DFT results

Calculations on Ca2Pt2Zn (Immm, No. 71) with r2SCAN yield a cell volume (10 atoms) of 208.5 Å³.

With PBEsol, we obtain for Cr8N (P42/mnm) a cell volume of 191.6 Å³, a number of formula units Z of 2 and a volume per atom of 10.64 Å³.

Calculations on ZnLaCoAl2 (P4/mmm) with SevenNet-l3i5 (machine-learned potential) yield a cell volume (Z = 1) of 94.68 Å³.

With rev-vdW-DF2, we obtain for CsMgI3 (Pm-3m, No. 221) a cell volume (5 atoms) of 197.8 Å³.

With r2SCAN, we obtain for Ba3Pt8Au (R3m, No. 160) a cell volume (hexagonal axes, 36 atoms) of 728.6 Å³.

Calculations on layered hexagonal MgMoN2 with SevenNet-0 (machine-learned potential) yield a cell volume (Z = 2) of 78.94 Å³.

With PBEsol, we obtain for RbPbGeO3F (P-6m2) a cell volume (7 atoms) of 138.4 Å³ and a volume per atom of 19.77 Å³.

Calculations on LaPb (I41/amd, No. 141) with LDA yield a cell volume of 236.9 Å³, a number of formula units Z of 4 and a volume per atom of 29.61 Å³.

Calculations on RbKTl2Br3Cl (Pm, No. 6) with LDA yield a cell volume of 265.5 Å³ and a number of atoms in the cell of 8.

Calculations on YZn3Al2 (P6/mmm, No. 191) with PET-OMat-S (machine-learned potential) yield a cell volume (Z = 1) of 107.1 Å³ and a volume per atom of 17.86 Å³.

Calculations on HfZrCrN3 (I4mm, No. 107) with SevenNet-0 (machine-learned potential) yield a cell volume of 134.9 Å³ and a number of atoms in the cell of 12.

With r2SCAN, we obtain for Bi3SbS6 (Cmc21, No. 36) a cell volume of 1082 Å³ and a number of formula units Z of 4.